{"formula": "HfGeO4", "sg": "Cmmm", "case": "+2% biaxial strain in the (001) plane", "xc": "MACE-MPA-0 (machine-learned potential)", "softest optical mode frequency at q = 0 (negative if unstable) [1/cm]": 138.3}
{"formula": "Zr3TaNb8", "sg": "R3m", "xc": "SevenNet-0 (machine-learned potential)", "B_0 [GPa]": 132}